DFT results

r2SCAN run on MgTiPtGa (space group F-43m) finished: volume of the conventional unit cell = 254.7 Å³, number of atoms in the cell = 16
PET-OMat-S (machine-learned potential) run on Ga3Pd2Gd (space group P6/mmm, no. 191) finished: volume of the unit cell = 108.5 Å³, number of atoms in the cell = 6
PBE run on FeErB4 (space group Pbam, no. 55) finished: volume of the unit cell (Z = 4) = 222.7 Å³
PET-OMat-S (machine-learned potential) run on InNiY (space group P-62m, no. 189) finished: unit cell volume (Z = 3) = 182.4 Å³
PBEsol run on Zr5C2N3 (space group R-3m, no. 166) finished: cell volume (hexagonal axes, 30 atoms) = 365.9 Å³, volume per atom = 12.20 Å³
PBEsol run on PtRbF6 (space group R-3m, no. 166) finished: unit cell volume (hexagonal axes, Z = 3) = 394.7 Å³
PBE+D3(BJ) run on In3AlGa2N6 (space group Cm) finished: volume of the unit cell (24 atoms) = 324.1 Å³
PBE+D3(BJ) run on W2Ta2Se7Te (space group P1, no. 1) (remark: doubtful: it relaxed to a cell whose proportions differ from the given one's by over 8%) finished: unit cell volume = 252.8 Å³, number of formula units Z = 1, volume per atom = 21.07 Å³
TM run on ScFe2MoN (space group P4/mmm, no. 123) finished: volume of the conventional unit cell = 62.68 Å³, number of formula units Z = 1
r²SCAN+SOC run on Cu2CdBaP2 (space group P-3m1, no. 164) finished: unit cell volume (Z = 1) = 116.4 Å³
BEEF-vdW run on BeRb2Cs2P2 (space group R-3m, no. 166) finished: cell volume (hexagonal axes, Z = 3) = 847.3 Å³
PET-MAD-S 1.6 (machine-learned potential) run on Ba2Rh2Zn (space group R-3m) finished: volume of the conventional unit cell (hexagonal axes) = 508.6 Å³, number of formula units Z = 3
r2SCAN run on GaZnN2 (space group P-3m1, no. 164) finished: volume of the unit cell = 310.8 Å³, number of formula units Z = 6
HSE06+D3 run on rhombohedral MoS2 finished: cell volume (hexagonal axes, Z = 3) = 149.2 Å³
PBEsol run on Cr5Mn (space group C2/m) finished: volume of the unit cell (12 atoms) = 132.2 Å³
PET-MAD-S 1.6+D3(BJ) (machine-learned potential) run on AuCuCs2Cl2Br4 (space group I4/mmm, no. 139) finished: volume of the unit cell = 608.2 Å³, number of atoms in the cell = 20, volume per atom = 30.41 Å³
r2SCAN run on Ba2H3NO6 (space group P-62m, no. 189) finished: volume of the conventional unit cell = 158.2 Å³, number of atoms in the cell = 12
HSE06 run on NiZnSn2O6 (space group R3) finished: unit cell volume (hexagonal axes, 30 atoms) = 337.5 Å³, volume per atom = 11.25 Å³
r2SCAN run on Cu2SnSe2S (space group Cc) finished: unit-cell volume (24 atoms) = 531.6 Å³
optPBE-vdW run on HPbOI (space group C2/m) finished: volume of the unit cell = 364.2 Å³, number of formula units Z = 4, volume per atom = 22.76 Å³
HSE06 run on Zr8Pt2CuNi (space group I4/mmm) finished: cell volume = 468.4 Å³, number of formula units Z = 2
PBE run on B1 SrO finished: cell volume (Z = 4) = 141.3 Å³, volume per atom = 17.67 Å³
PBEsol run on BaLaSi4 (space group P6/mmm) finished: unit cell volume (Z = 1) = 136.3 Å³
r2SCAN run on Zr5O3 (space group Cmc21) finished: cell volume V = 2424 Å³, number of formula units Z = 20, volume per atom = 15.15 Å³